Computed values

| formula | symmetry | theory | result |
|---|---|---|---|
| tetragonal NiPd4Cu3 | P4/mmm, #123 | r²SCAN | bulk modulus 173 GPa |
| monoclinic MoVS3Se | Pm, #6 | BEEF-vdW | density of states within about 0.4 eV of the Fermi level 0.559 states/eV per atom |
| BaAl2Ge2 | Pnma | HSE06 + SOC | undoped conductivity over relaxation time (300 K) 8.3 ×10¹⁸ per Ω m s; undoped conductivity over relaxation time (600 K) 11 ×10¹⁸ per Ω m s; undoped conductivity over relaxation time (900 K) 15 ×10¹⁸ per Ω m s |
| hexagonal CaLaPt2Ni6B2 | P6/mmm, #191 | PBEsol+DMFT | largest lasting moment of a d shell in the paramagnet 0.060 μB; largest instantaneous moment of a d shell 1.014 μB; mass enhancement of the quasiparticles 1.218 |